Calculated properties

HgHfS₂ (space group P3m1) was studied in r2SCAN meta-GGA, where its unit cell dimension a equals 3.615 Å, its lattice parameter c equals 9.470 Å, its calculated density equals 6.866 g/cm3 and its average nearest-neighbor distance equals 2.779 Å.